Calculated properties

Task: estimate the PET-OMAD-S (machine-learned potential) result for Zr4CN3 (Pm-3m).
Answer: B0 232 GPa

Q: What does DFT-PBEsol give for In2ScN3 (indium scandium nitride) (P-3m1)?
A: The B0 is 190 GPa.

Q: What does DFT-PBEsol give for BeTe (F-43m)?
A: The B0 is 61 GPa.
Measurements on it find a bulk modulus of 66.8 GPa.

Q: What does DFT (r2SCAN) give for WNi2B2 (tungsten nickel boride) (Cmmm)?
A: The B0 is 298 GPa.

Q: What does DFT-PBEsol give for rock-salt SnTe?
A: The B0 is 47 GPa.
In experiments on it, the bulk modulus is 42 GPa (rock-salt).

Task: estimate the PET-OMAD-S (machine-learned potential) result for InF3 (R-3c).
Answer: B0 18 GPa

Task: estimate the DFT-PBEsol result for InGa2N3 (indium gallium nitride) (P3m1).
Answer: B0 163 GPa

Task: estimate the DFT (r2SCAN) result for YTaO4 (yttrium tantalum oxide) (I41/amd).
Answer: B0 138 GPa

Q: What does r²SCAN+rVV10 give for LaVO3(TeO3) (P21) (spin-unpolarized)?
A: The B0 is 63 GPa.

Q: What does DFT (r2SCAN) give for ScRh2Si2 (scandium rhodium silicide) (I4/mmm)?
A: The B0 is 177 GPa.

Q: What does PET-MAD-S 1.6 (machine-learned potential) give for Al3N2P (P3m1)?
A: The B0 is 145 GPa.

Task: estimate the CHGNet 0.3.0 (machine-learned potential) result for elpasolite K2NaAlF6.
Answer: B0 42 GPa

Task: estimate the r²SCAN+rVV10 result for TlHgSbTe3 (R-3m).
Answer: B0 36 GPa

Q: What does DFT-PBE give for L12 ZrAl3?
A: The B0 is 104 GPa.

Task: estimate the DFT-PBEsol result for GeC7 (P-43m).
Answer: B0 336 GPa

Q: What does DFT (r2SCAN) give for Zr3Ni3Zn3H2 (zirconium nickel zinc hydride) (P-62m)?
A: The B0 is 147 GPa.